DFT results

[r²SCAN + SOC] Na₂Mg(SO₃)₂·2H₂O (No. 2), hole transport (remark: The holes are so heavy that they may hop rather than move in bands, which the calculation assumes): Seebeck coefficient at 300 K and a carrier concentration of 1e+18 cm⁻³ = 799 μV K⁻¹, Seebeck coefficient at 300 K and a carrier concentration of 1e+19 cm⁻³ = 601 μV K⁻¹, Seebeck coefficient at 300 K and a carrier concentration of 1e+20 cm⁻³ = 402 μV K⁻¹, Seebeck coefficient at 300 K and a carrier concentration of 1e+21 cm⁻³ = 198 μV K⁻¹
[HSE06 + SOC] Mg₃In₂F₈ (No. 12), hole transport: Seebeck coefficient at 300 K and a carrier concentration of 1e+18 cm⁻³ = 577 μV K⁻¹, Seebeck coefficient at 300 K and a carrier concentration of 1e+19 cm⁻³ = 379 μV K⁻¹, Seebeck coefficient at 300 K and a carrier concentration of 1e+20 cm⁻³ = 189 μV K⁻¹, Seebeck coefficient at 300 K and a carrier concentration of 1e+21 cm⁻³ = 48 μV K⁻¹
[HSE06 + SOC] ZrSnTe (P4/nmm), electrons: Seebeck coefficient at 300 K and a carrier concentration of 1e+21 cm⁻³ = -36 μV K⁻¹
[r²SCAN + SOC] AgNbO(SeO₃)₂ (No. 63), hole transport (remark: The holes are so heavy that they may hop rather than move in bands, which the calculation assumes): Seebeck coefficient at 300 K and a carrier concentration of 1e+18 cm⁻³ = 718 μV K⁻¹, Seebeck coefficient at 300 K and a carrier concentration of 1e+19 cm⁻³ = 520 μV K⁻¹, Seebeck coefficient at 300 K and a carrier concentration of 1e+20 cm⁻³ = 322 μV K⁻¹, Seebeck coefficient at 300 K and a carrier concentration of 1e+21 cm⁻³ = 129 μV K⁻¹
[HSE06 + SOC] Sr₂GeTe₂S₂ (No. 11), hole transport: Seebeck coefficient at 300 K and a carrier concentration of 1e+18 cm⁻³ = 398 μV K⁻¹, Seebeck coefficient at 300 K and a carrier concentration of 1e+19 cm⁻³ = 210 μV K⁻¹, Seebeck coefficient at 300 K and a carrier concentration of 1e+20 cm⁻³ = 72 μV K⁻¹
[HSE06 + SOC] NaNbS₂ (No. 194), free carriers (electrons): Seebeck coefficient at 300 K and a carrier concentration of 1e+18 cm⁻³ = -585 μV K⁻¹, Seebeck coefficient at 300 K and a carrier concentration of 1e+19 cm⁻³ = -387 μV K⁻¹, Seebeck coefficient at 300 K and a carrier concentration of 1e+20 cm⁻³ = -200 μV K⁻¹, Seebeck coefficient at 300 K and a carrier concentration of 1e+21 cm⁻³ = -70 μV K⁻¹
[HSE06 + SOC] In₇GaP₈ (No. 216), free carriers (electrons): Seebeck coefficient at 300 K and a carrier concentration of 1e+18 cm⁻³ = -208 μV K⁻¹, Seebeck coefficient at 300 K and a carrier concentration of 1e+19 cm⁻³ = -68 μV K⁻¹
[HSE06 + SOC] TaO2F (Imma), holes: Seebeck coefficient at 300 K and a carrier concentration of 1e+18 cm⁻³ = 695 μV K⁻¹, Seebeck coefficient at 300 K and a carrier concentration of 1e+19 cm⁻³ = 497 μV K⁻¹, Seebeck coefficient at 300 K and a carrier concentration of 1e+20 cm⁻³ = 299 μV K⁻¹, Seebeck coefficient at 300 K and a carrier concentration of 1e+21 cm⁻³ = 110 μV K⁻¹